Q: What does r2SCAN meta-GGA give for MgZr2C in P63/mmc?
A: The bulk modulus K is 92 GPa.

Task: estimate the DFT (PBEsol) result for tetragonal W4AlGe in I422.
Answer: bulk modulus K 259 GPa

Task: estimate the r2SCAN meta-GGA result for Sc2InAl2 in Cmmm.
Answer: bulk modulus K 82 GPa

Q: What does DFT (PBEsol) give for hexagonal BaAuCu in P-6m2?
A: The bulk modulus K is 52 GPa.

Task: estimate the r2SCAN+U result for BaCr2O7 in C2/c.
Answer: bulk modulus K 29 GPa

Task: estimate the r2SCAN meta-GGA result for hexagonal PrPdPb in P-62m.
Answer: bulk modulus K 84 GPa